{"formula": "V2O3(SeO3)2", "sg": "P21/c", "case": "Cl on O's site, site 4e at 0.06 0.54 0.84", "xc": "r2SCAN+rVV10 with HSE06 band edges", "remark": "further charges may be stable", "PL band width W(300 K) for hole capture by the 0 state [eV]": 0.55}
{"formula": "CaZn2As2", "sg": "P-3m1", "case": "Zn on Ca's site", "xc": "r2SCAN with HSE06 band edges", "PL band width W(300 K) for hole capture by the -1 state [eV]": 0.31}